compound & symmetry & theory & remark & result \\
\hline
AgCuF5 & P-1 & DFT (r2SCAN) & - & conventional cell volume 92.40 Å³; number of atoms in the cell 7 \\
TaNbW2S8 & P1 & PBE+D3(BJ) & doubtful: it relaxed to a cell whose proportions differ from the given one's by over 8% & unit cell volume (12 atoms) 217.2 Å³; volume per atom 18.10 Å³ \\
InGa4Sb5 & Cm & SevenNet-l3i5 (machine-learned potential) & - & conventional cell volume 618.5 Å³; number of formula units Z 2 \\
AlBN2 & Pmm2 & r2SCAN+rVV10 & - & unit cell volume (8 atoms) 86.34 Å³ \\
In4SSe3 & R3m & PET-OMat-S+D3(BJ) (machine-learned potential) & - & conventional cell volume (hexagonal axes) 683.6 Å³; number of formula units Z 3; volume per atom 28.48 Å³ \\
AuMn2Te6 & P2_1/c & DFT (r2SCAN) & - & unit cell volume (36 atoms) 995.8 Å³ \\
FRb3S & Pm-3m & DFT (PBEsol) & - & cell volume V 146.1 Å³; number of atoms in the cell 5 \\
Nb2O15Pb2Se4 & C2/c & r2SCAN0 & - & unit cell volume 1425 Å³; number of atoms in the cell 92 \\
F6KLaSr & P3 & DFT (PBEsol) & - & volume of the conventional unit cell 134.7 Å³; number of formula units Z 1 \\
Ni5Sc4Y & P4/mmm & DFT (r2SCAN) & - & cell volume (Z = 1) 162.7 Å³ \\
N4ThTi2 & P2_12_12_1 & DFT (r2SCAN) & - & volume of the conventional unit cell (28 atoms) 391.7 Å³ \\
BiSiTe3 & R-3 & rVV10 & - & cell volume (hexagonal axes, 30 atoms) 1030 Å³; volume per atom 34.32 Å³ \\